DFT results

MgSnO₃ [Pnma] | r2SCAN | cell volume (Z = 4): 219.4 Å³